1. Li5Y3Al2Si4 (Immm, No. 71): PBE magnetic moment per formula unit 0.00 μB
2. Ca2Ti2MnO8 (C2/m): PBEsol (remark: another spin order may be lower) total spin moment 3.00 μB/formula unit
3. FeGa (Cmcm): PBEsol+SOC (remark: not the ground state) total spin moment per formula unit 1.90 μB
4. MgCuClBr3 (Cm, No. 8): PBE+D3(BJ) (remark: another spin order may be lower) magnetic moment per formula unit 0.94 μB
5. La2Tl2Te (P63/mmc, No. 194): r²SCAN+rVV10 total magnetic moment 0.00 μB/formula unit
6. cubic CoO (Fm-3m, No. 225): r²SCANh (remark: in its own antiferromagnetic order) net moment per formula unit 0.00 μB
7. Ti6Fe7Zn5 (P-3m1, No. 164): r2SCAN net magnetic moment 8.16 μB per formula unit
8. sinhalite (MgAlBO4): r²SCAN+rVV10 net magnetic moment 0.00 μB per formula unit